{"formula": "CuIn₂AsS₂", "sg": "I4̄m2", "xc": "r2SCAN+rVV10", "total magnetization per formula unit [μ_B]": 0.00}
{"formula": "Cs₂CeO₃", "sg": "Cmc2₁", "xc": "HSE06+D3", "magnetic moment per formula unit [μB]": 0.00}
{"formula": "Pt₆Sb", "sg": "P4/mmm", "xc": "r2SCAN", "total spin moment per formula unit [μB]": 0.00}
{"formula": "PuNBr", "sg": "P4/nmm", "xc": "r2SCAN+rVV10", "magnetic moment per formula unit [μB]": 4.00}
{"formula": "HfZrZn₄", "sg": "F4̄3m", "xc": "r2SCAN", "net magnetic moment [μB/formula unit]": 2.17}
{"formula": "NaBa₂₃W₇TcO₄₈", "sg": "F4̄3m", "xc": "r2SCANh", "total magnetic moment [μB/formula unit]": 0.00}
{"formula": "La₃Ni₂Cu₃", "sg": "Cmcm", "xc": "r2SCAN", "net magnetic moment [μB/formula unit]": 0.00}
{"formula": "Co₅Al₃O₉F", "sg": "Pm", "xc": "PBE+U", "remark": "another spin order may be lower", "total magnetization per formula unit [μ_B]": 3.01}
{"formula": "Ba3Fe2O5S", "sg": "P4/mmm", "xc": "PBEsol", "remark": "another spin order may be lower", "magnetic moment [μB/formula unit]": 7.67}
{"formula": "Mg₃₁Ru₃₂SiP₃₂", "sg": "Cm", "xc": "PBEsol", "total magnetization per formula unit [μ_B]": 0.00}
{"formula": "Li₁₁Mn₁₂(BO₃)₁₂", "sg": "P1", "xc": "r2SCAN+U", "remark": "the magnetic order is undecided", "total magnetic moment per formula unit [μB]": 9.00}
{"formula": "MgCoF₆", "sg": "C2/m", "xc": "r2SCAN+U", "total spin moment per formula unit [μB]": 0.00}
{"formula": "Ba₂CoNiSe₄", "sg": "P4mm", "xc": "PBEsol", "total magnetic moment per formula unit [μB]": 0.00}
{"formula": "Mn₄Co₆SiGe", "sg": "Amm2", "xc": "vdW-DF2", "remark": "another spin order may be lower", "magnetic moment [μB per formula unit]": 18.10}
{"formula": "ScSn₃", "sg": "Cmcm", "xc": "r2SCAN", "net moment [μB/formula unit]": 0.00}
{"formula": "W₂₄N₄₇Cl", "sg": "C2", "xc": "r2SCANh", "net moment [μB/formula unit]": 0.00}
{"formula": "Pt2Ge", "sg": "I4/mmm", "xc": "r2SCAN", "total spin moment [μB/formula unit]": 0.00}
{"formula": "Ag₃BiCl₇", "sg": "Cm", "xc": "r2SCAN+rVV10", "magnetic moment [μB/formula unit]": 0.00}
{"formula": "BaCdSb2", "sg": "Imm2", "xc": "HSE06+D3", "net magnetic moment [μB/formula unit]": 0.00}
{"formula": "La4S2Br3", "sg": "P-3m1", "xc": "vdW-DF3-opt2", "total magnetic moment [μB/formula unit]": 0.00}
{"formula": "MgCo₂O₃", "sg": "C2/m", "xc": "PBEsol", "remark": "other calculations of this phase find no net moment", "magnetic moment [μB/formula unit]": 6.00}
{"formula": "PdNiBr₆", "sg": "R3̄", "xc": "PBEsol", "remark": "not the ground state", "total magnetization per formula unit [μ_B]": 1.02}
{"formula": "Mn₂Fe₂Pt₅Ni₇", "sg": "P2", "xc": "PBEsol", "remark": "another spin order may be lower", "magnetic moment [μB per formula unit]": 18.73}
{"formula": "PdIn2Se4", "sg": "C2/m", "xc": "r2SCAN+rVV10", "magnetic moment [μB/formula unit]": 0.00}
{"formula": "Fe₃CoB₂", "sg": "Fmm2", "xc": "r2SCAN", "total spin moment [μB/formula unit]": 8.36}
{"formula": "Ba₃Mo₂O₅N₂", "sg": "I4/mmm", "xc": "r2SCAN", "net moment [μB/formula unit]": 0.00}
{"formula": "HfRu₃B", "sg": "Pm3̄m", "xc": "r2SCAN", "net moment [μB/formula unit]": 0.00}
{"formula": "K₄Tl₃Pd₆Se₁₂I", "sg": "R3", "xc": "HSE06", "net magnetic moment [μB per formula unit]": 0.00}
{"formula": "Pt₂AgCd₄", "sg": "R3̄m", "xc": "r2SCAN", "net magnetic moment [μB/formula unit]": 0.00}
{"formula": "NbCo₄Ag", "sg": "F4̄3m", "xc": "rMGGAC", "total spin moment [μB/formula unit]": 5.77}
{"formula": "TiRuO4", "sg": "I41/a", "xc": "r2SCAN+U", "total magnetization [μB per formula unit]": 0.00}
{"formula": "TiNb₂Ga", "sg": "Ama2", "xc": "r2SCAN", "remark": "the magnetic order is undecided", "total magnetization [μB per formula unit]": 0.6}